Computed values

At the r²SCAN level, PtAg4Au3 (space group C2/m) shows an unscreened Drude plasma frequency ħω_p of 7.21 eV, a lowest of the three principal unscreened plasma energies of 6.74 eV, a −Re(ε)/Im(ε) at a wavelength of 633 nm of 1.1, an absorptance averaged over the solar spectrum in the opaque limit of 26 %, a T_vis of a 10 nm film of 39 % and a width of the hyperbolic region of 0.00 eV.
At the r²SCAN level, FeB-type YCu (space group Pnma) shows an unscreened Drude plasma frequency ħω_p of 3.09 eV, a lowest of the three principal unscreened plasma energies of 2.97 eV, an energy of the lowest plasmon mode of 12.69 eV, a −Re(ε)/Im(ε) at a wavelength of 633 nm of 0.59, an absorptance averaged over the solar spectrum in the opaque limit of 39 % and a T_vis of a 10 nm film of 37 %.
At the r²SCAN level, Ag5Zn6 (space group Immm) shows an unscreened Drude plasma frequency ħω_p of 7.19 eV, a lowest of the three principal unscreened plasma energies of 6.45 eV, an energy of the lowest plasmon mode of 8.44 eV, a −Re(ε)/Im(ε) at a wavelength of 633 nm of 1.5, an absorptance averaged over the solar spectrum in the opaque limit of 20 % and a T_vis of a 10 nm film of 28 %.
At the r²SCAN level, B2IrMo2 (space group P4/mbm) shows an unscreened Drude plasma frequency ħω_p of 3.72 eV, a lowest of the three principal unscreened plasma energies of 2.64 eV, an absorptance averaged over the solar spectrum in the opaque limit of 42 %, a T_vis of a 10 nm film of 15 %, a width of the hyperbolic region of 0.00 eV and an average interband ε₂ between 800 and 2500 nm of 42.